DFT results

AM05 predicts that wurtzite GaN (P6_3mc, hexagonal) has a conventional cell volume of 45.96 Å³, a number of formula units Z of 2 and a volume per atom of 11.49 Å³.
EAM (force field) gives CuAgNi2Al2 (Amm2) (remark: doubtful: it relaxed to a cell whose proportions differ from the given one's by over 8%) a cell volume of 172.2 Å³, a number of formula units Z of 2 and a volume per atom of 14.35 Å³.
PBEsol predicts that CdSbS2Br (C2/m, monoclinic) has a conventional cell volume of 477.6 Å³, a number of atoms in the cell of 20 and a volume per atom of 23.88 Å³.
AM05+U gives MgZnO2 (P4/mmm, tetragonal) a cell volume of 37.00 Å³, a number of formula units Z of 1 and a volume per atom of 9.250 Å³.
PBE gives Li15Al2Si3 (R3m, rhombohedral) a unit cell volume (hexagonal axes, Z = 3) of 914.4 Å³ and a volume per atom of 15.24 Å³.
PBEsol predicts that Ca5AsP7 (Cm, monoclinic) has a cell volume of 573.9 Å³ and a number of atoms in the cell of 26.
r2SCAN+rVV10 predicts that Rb3K2As4 (C2/m, monoclinic) has a conventional cell volume of 607.0 Å³, a number of formula units Z of 2 and a volume per atom of 33.72 Å³.
PET-OMat-S (machine-learned potential) predicts that Ta5Cr2 (R-3m, rhombohedral) has a cell volume V (hexagonal axes, 21 atoms) of 344.1 Å³.
PBEsol gives LuO2 (P-1, triclinic) a conventional cell volume of 111.3 Å³ and a number of formula units Z of 3.
HSE06 gives LaCoGa5 (P4/mmm, tetragonal) a volume of the unit cell of 129.1 Å³ and a number of atoms in the cell of 7.
SevenNet-l3i5+D3(BJ) (machine-learned potential) predicts that Au4SiO4 (P42/n) (remark: doubtful: it relaxed to a cell whose proportions differ from the given one's by over 8%) has a conventional cell volume (18 atoms) of 259.2 Å³ and a volume per atom of 14.40 Å³.
r2SCAN predicts that RbTiTaO5 (Pnma, orthorhombic) has a volume of the unit cell of 468.5 Å³, a number of formula units Z of 4 and a volume per atom of 14.64 Å³.
HSE06 gives Ga3Al2P3Sb2 (Imm2, orthorhombic) a unit cell volume (20 atoms) of 470.5 Å³.
r2SCAN predicts that Ga7Si8AsO28 (P1, triclinic) has a cell volume V of 489.3 Å³ and a number of atoms in the cell of 44.
MS2 predicts that Ag3VO4 (C2/c, monoclinic) has a volume of the unit cell (Z = 4) of 455.4 Å³ and a volume per atom of 14.23 Å³.
MACE-MPA-0 (machine-learned potential) gives BaY2O2 (I4/mmm) a cell volume (Z = 2) of 300.0 Å³.
HSE06 predicts that CsRbH2BrCl3 (C2, monoclinic) has a unit-cell volume (16 atoms) of 492.6 Å³ and a volume per atom of 30.79 Å³.
PET-MAD-S 1.6 (machine-learned potential) predicts that Ba3Ge4 (Immm, orthorhombic) has a cell volume V of 429.1 Å³ and a number of formula units Z of 2.
LDA gives rock-salt AgF (Fm-3m) a conventional cell volume of 109.9 Å³ and a number of formula units Z of 4.
PBEsol gives YTl2BiSe3S (Pm) a unit-cell volume of 221.9 Å³, a number of formula units Z of 1 and a volume per atom of 27.74 Å³.
SevenNet-0 (machine-learned potential) gives YSnSbO6 (P-31m) a volume of the conventional unit cell (18 atoms) of 248.4 Å³ and a volume per atom of 13.80 Å³.
HSE06 predicts that Zr3TiN4O2 (Cm, monoclinic) has a cell volume V of 260.0 Å³ and a number of formula units Z of 2.
MS2 gives seligmannite (PbCuAsS3) a unit-cell volume of 538.3 Å³, a number of atoms in the cell of 24 and a volume per atom of 22.43 Å³.
MS-B86bl predicts that Sc3SiN (P4/mbm, tetragonal) has a unit cell volume of 166.9 Å³ and a number of atoms in the cell of 10.
PET-OMat-S (machine-learned potential) predicts that Fe2Ir (Cmcm) (remark: not the ground state) has a unit-cell volume (12 atoms) of 140.7 Å³.
MACE-MPA-0 (machine-learned potential) predicts that Cs4NCl (P-43m, cubic) has a unit cell volume (6 atoms) of 361.2 Å³.
HSE06 gives Ir7NiGe4 (C2/m) a unit cell volume (24 atoms) of 334.1 Å³.
r2SCAN predicts that Mo3N4 (P-31m, trigonal) has a volume of the unit cell of 223.0 Å³ and a number of formula units Z of 3.
r2SCAN predicts that YNi3Al9 (R32, rhombohedral) has a unit cell volume (hexagonal axes, Z = 6) of 1240 Å³.
PBE gives Co10Ni12AlC6 (Fm-3m) a cell volume V of 1099 Å³, a number of atoms in the cell of 116 and a volume per atom of 9.470 Å³.
HSE06 predicts that Pd3Pt5Se8 (P-4) has a volume of the conventional unit cell (Z = 1) of 315.0 Å³.
PBEsol gives Co2Ni5Ir (I4/mmm, tetragonal) a volume of the conventional unit cell of 176.0 Å³, a number of formula units Z of 2 and a volume per atom of 11.00 Å³.